When PbSe(110) covered by HfGeO4(112) is calculated with r²SCAN+rVV10 with HSE06 band edges, the valence offset (film less substrate) is -2.94 eV.
When orthorhombic Hf4CoNi3Si4 (Pmm2, #25) is calculated with HISS, the density of states within about 0.4 eV of the Fermi level is 0.206 states/eV per atom.